orthorhombic Al1 N2 Sc1 in Cmmm, orthorhombic by PBEsol => lowest Γ-point phonon frequency excluding acoustic modes (imaginary reported as negative) 149.7 cm⁻¹, direction-averaged CLTE at 300 K 10.28 10⁻⁶/K, Grüneisen parameter at 300 K 2.273, molar heat capacity at constant pressure and 300 K 74.64 J/(mol K), entropy at 298.15 K 59.56 J/(mol K)